According to r²SCAN, AgBi2S3F (space group P21/m) has a hydrostatic bulk modulus of 37.8 GPa. According to r²SCAN, Ag2GeS3 (space group Cc) has a hydrostatic bulk modulus of 54.4 GPa. At the r2SCAN+rVV10 level, BaCa5As4 (space group C2/m) shows a hydrostatic bulk modulus of 23.9 GPa. At the r²SCAN level, ordered Ba₀.₃₇₅Sr₀.₅Ca₀.₁₂₅ (space group Immm) shows a hydrostatic bulk modulus of 11.2 GPa. At the r²SCAN level, Sn₂Rh₂Ce (space group P4/nmm) shows a hydrostatic bulk modulus of 118 GPa. At the r2SCAN+rVV10 level, Sn₂AgTeS₃ (space group R-3m) shows a hydrostatic bulk modulus of 43.4 GPa.